With DFT-r2SCAN, we obtain for NaLiBa₂As₂ (space group Ibam, No. 72) a cell volume V of 681.4 Å³ and a number of formula units Z of 4.
Calculations on NbSe₂Cl₂ (space group C2/m, No. 12) with r2SCAN+D3(BJ) yield a unit cell volume of 467.1 Å³ and a number of atoms in the cell of 20.
Calculations on Ga₆AlSb₇ (space group Imm2, No. 44) with CHGNet 0.3.0 (machine-learned potential) yield a unit-cell volume (Z = 2) of 837.3 Å³ and a volume per atom of 29.91 Å³.
With DFT-r2SCAN, we obtain for Li3Ge (space group R-3m) a unit cell volume (hexagonal axes) of 719.0 Å³ and a number of formula units Z of 12.